First-principles data

* CoNpI₆ in #12: HSE06 calculated least direct gap 2.00 eV
* LiCaBr3 in P21/m: HSE06 calculated least direct gap 5.97 eV, calculated band gap with spin-orbit coupling 5.84 eV, calculated least direct gap with spin-orbit coupling 5.84 eV
* antimony trichloride difluoride (SbCl₃F₂) in #82: HSE06 calculated least direct gap 3.42 eV, calculated band gap with spin-orbit coupling 3.35 eV, calculated least direct gap with spin-orbit coupling 3.40 eV
* Rb₂CdBr₃Cl in #71: HSE06 calculated least direct gap 4.10 eV, calculated band gap with spin-orbit coupling 3.75 eV
* C₅H₈O₃S in #2: HSE06 calculated least direct gap 5.55 eV, calculated band gap with spin-orbit coupling 5.48 eV
* KBiO₂ in #15: BEEF-vdW calculated least direct gap 2.00 eV
* Cs₂Pb₃ in #15: HSE06 calculated least direct gap 0.30 eV, calculated band gap with spin-orbit coupling 0.18 eV, calculated least direct gap with spin-orbit coupling 0.26 eV
* PbTe₅O₁₁ in #15: HSE06 calculated least direct gap 4.36 eV, calculated band gap with spin-orbit coupling 4.21 eV, calculated least direct gap with spin-orbit coupling 4.21 eV
* Ag₃NbSe₄ in #215: r2SCAN+rVV10 calculated least direct gap 1.95 eV
* Zn₂PdO₄ in #74: r2SCAN calculated least direct gap 0.68 eV
* cubic perovskite AgMgF₃ in #221: HSE06 calculated least direct gap 4.93 eV, calculated band gap with spin-orbit coupling 4.06 eV, calculated least direct gap with spin-orbit coupling 4.69 eV
* Ca₄Ga₆O₁₂(O₂) in #36: HSE06 calculated least direct gap 4.46 eV, calculated band gap with spin-orbit coupling 4.44 eV, density 3.55 g/cm³, energy above competing phases 26 meV/atom